According to r2SCAN meta-GGA, VAu5 [Amm2] (remark: doubtful) has a cell volume (Z = 2) of 206.9 Å³ and a volume per atom of 17.25 Å³.

At the SevenNet-l3i5 (machine-learned potential) level, hexagonal nickel(II) selenide [P63/mmc] shows a cell volume of 61.59 Å³ and a number of formula units Z of 2.

At the PBE+D3(BJ) level, rhombohedral elemental bismuth [R-3m] shows a cell volume (hexagonal axes, 6 atoms) of 207.2 Å³.

At the r2SCAN+U level, LiBiCu2O4 [P4/nmm] shows a cell volume of 201.1 Å³ and a number of atoms in the cell of 16.

According to r2SCAN+rVV10, LiGe3Te4 [Amm2] has a cell volume of 410.9 Å³ and a number of formula units Z of 2.

At the HSE06 hybrid DFT level, MgHgSe2 [Cm] shows a cell volume of 445.6 Å³ and a number of formula units Z of 4.

At the r2SCAN+rVV10 level, PbTaS2 [P63/mmc] shows a cell volume (8 atoms) of 172.4 Å³.

According to r2SCAN meta-GGA, Cs2Cu3ZnF12 [R-3m] has a cell volume (hexagonal axes, Z = 3) of 802.4 Å³ and a volume per atom of 14.86 Å³.

At the PET-OMAD-S (machine-learned potential) level, Y3AlC [Pm-3m] shows a cell volume of 113.2 Å³ and a number of atoms in the cell of 5.

According to DFT-LDA, 3R-MoSSe [R3m] has a cell volume (hexagonal axes, Z = 3) of 163.5 Å³.

At the DFT-LDA level, YZn3PAs2 [P-6m2] shows a cell volume (7 atoms) of 172.0 Å³.

According to GGA-PBEsol, wolfram [Fm-3m] has a cell volume of 64.04 Å³, a number of atoms in the cell of 4 and a volume per atom of 16.01 Å³.